HSE06 run on SrCuAl2Si (C2, #5) finished: volume of the unit cell = 195.6 Å³, number of formula units Z = 2
LDA run on Zn5S4Se (R3m, #160) finished: cell volume (hexagonal axes, 30 atoms) = 587.4 Å³, volume per atom = 19.58 Å³